We ran PET-MAD-S 1.6 (machine-learned potential) on ZnGeN2 in R3m and found that its cell volume V (hexagonal axes, Z = 3) is 138.3 Å³.
When Ba7Ru8O32 in P1 is calculated with r2SCAN+U, the cell volume V is 826.3 Å³, the number of atoms in the cell is 47 and the volume per atom is 17.58 Å³.